Co7Nd2B3 [P6/mmm]
functional: r2SCAN
non-4f contribution to the total magnetic moment: 5.43 μB per formula unit
magnetic polarization J with 4f moments omitted: 0.44 T